hybrid DFT (HSE06) run on NiAs-type titanium monosulphide finished: conventional cell volume (Z = 2) = 57.64 Å³
DFT (PBEsol) run on tetragonal Se4 Sn1 Tl2 Zn1 in I-42m finished: conventional cell volume = 417.5 Å³, number of formula units Z = 2
r2SCAN+rVV10 run on orthorhombic Ge2 K3 Li1 Mg2 O8 in Pca2_1 finished: conventional cell volume (64 atoms) = 926.1 Å³
MACE-MPA-0 (machine-learned potential) run on TlInHf2O6 in Amm2 finished: conventional cell volume (20 atoms) = 412.2 Å³
PET-OMat-S (machine-learned potential) run on trigonal Co9 Nb1 Ta2 in P-3m1 finished: conventional cell volume = 144.5 Å³, number of atoms in the cell = 12
DFT (PBEsol) run on orthorhombic Cu4 Si1 in Cmmm finished: conventional cell volume = 126.8 Å³, number of atoms in the cell = 10
revPBE run on InNaO in P4/mmm finished: conventional cell volume = 55.48 Å³, number of atoms in the cell = 3, volume per atom = 18.49 Å³
WC run on orthorhombic C1 Ge2 Si2 Sn1 in Imm2 finished: conventional cell volume = 233.1 Å³, number of formula units Z = 2
DFT (r2SCAN) run on monoclinic Al1 In1 Mg1 O4 in P2/m finished: conventional cell volume = 155.5 Å³, number of atoms in the cell = 14
DFT (r2SCAN) run on tetragonal Nb3 O20 V5 in P4 finished: conventional cell volume (Z = 1) = 362.3 Å³
DFT (PBEsol) run on orthorhombic Hf1 N3 Ti1 Zr1 in Imm2 finished: conventional cell volume = 130.8 Å³, number of formula units Z = 2
DFT (r2SCAN) run on trigonal Ag2 F4 Li3 in P-3m1 finished: conventional cell volume = 184.3 Å³, number of formula units Z = 2
DFT (r2SCAN) run on monoclinic Ac2 Gd1 La1 O6 in Pm finished: conventional cell volume = 168.5 Å³, number of formula units Z = 1
DFT (r2SCAN) run on Na2(SH)(SeH) in Pmc21 finished: conventional cell volume = 283.0 Å³, number of formula units Z = 2
DFT-LDA run on 3R-niobium(IV) sulfide in R3m finished: conventional cell volume (hexagonal axes, Z = 3) = 161.8 Å³, volume per atom = 17.97 Å³
DFT (PBEsol) run on tetragonal As4 In5 Sb1 in I-4m2 finished: conventional cell volume (20 atoms) = 589.6 Å³
r2SCAN+rVV10 run on trigonal La1 Li1 S2 in P3m1 finished: conventional cell volume = 100.9 Å³, number of formula units Z = 1
r2SCAN+rVV10 run on monoclinic Mo3 O12 W1 in Cm finished: conventional cell volume = 392.9 Å³, number of formula units Z = 2
DFT (r2SCAN) run on tetragonal O4 Sb1 Y1 in I4_1/amd finished: conventional cell volume = 352.7 Å³, number of atoms in the cell = 24
r2SCANh run on ferroelectric sodium nitrite finished: conventional cell volume (8 atoms) = 103.0 Å³, volume per atom = 12.88 Å³
DFT (PBEsol) run on tetragonal Au2 K1 Rb1 in P4/mmm finished: conventional cell volume = 122.9 Å³, number of atoms in the cell = 4
DFT (r2SCAN) run on Pt9Ga3B4 in P-62c finished: conventional cell volume = 431.7 Å³, number of formula units Z = 2, volume per atom = 13.49 Å³
DFT (r2SCAN) run on Rb2TiTe3O12 in R-3m finished: conventional cell volume (hexagonal axes) = 779.8 Å³, number of atoms in the cell = 54
TM run on hexagonal O9 Si4 Sr1 in P-6c2 finished: conventional cell volume = 334.5 Å³, number of formula units Z = 2